Compound & Symmetry & Functional & Remark & Result \\
\hline
wurtzite-stannite Cu$_{2}$MgSiS$_{4}$ & - & r²SCAN+D4 & - & cell volume V (16 atoms) 294.6 Å³ \\
MgPTe3 & C2/m & r²SCAN+rVV10 & - & volume of the unit cell (Z = 4) 610.2 Å³ \\
zirconium aluminum carbide (Zr$_{6}$AlC) & No. 148 & DFT-PBEsol & - & cell volume V (hexagonal axes, 24 atoms) 473.2 Å³ \\
Rh-V-Sn compound Rh$_{2}$VSn & No. 139 & DFT (r2SCAN) & - & unit cell volume 122.2 Å³; number of atoms in the cell 8; volume per atom 15.27 Å³ \\
Co-Ni-Al compound Co$_{2}$NiAl$_{3}$ & No. 123 & hybrid DFT (HSE06) & - & cell volume V 67.86 Å³; number of formula units Z 1 \\
indium gallium arsenide (InGa$_{2}$As$_{3}$) & No. 186 & r²SCAN+D3(BJ)-ATM & - & cell volume V 292.2 Å³; number of formula units Z 2 \\
Ti-Co compound TiCo$_{3}$ & No. 139 & DFT (LDA) & doubtful & unit cell volume 85.52 Å³; number of atoms in the cell 8 \\
perovskite RbMnF3 & Pm-3m & LDA+U & - & unit cell volume 71.64 Å³; number of atoms in the cell 5; volume per atom 14.33 Å³ \\
LaIr3Ga2 & P6/mmm & DFT (r2SCAN) & - & unit cell volume 323.5 Å³; number of atoms in the cell 18; volume per atom 17.97 Å³ \\
Ca$_{2}$PI & No. 164 & vdW-DF-cx & - & volume of the conventional unit cell 118.6 Å³; number of atoms in the cell 4; volume per atom 29.64 Å³ \\
lead hafnium niobium selenide (Pb$_{2}$HfNbSe$_{6}$) & No. 123 & revTPSS & - & unit cell volume 265.6 Å³; number of atoms in the cell 10 \\
Y2Cr3Sn5 & P4/mnc & DFT (r2SCAN) & - & unit cell volume (40 atoms) 912.0 Å³ \\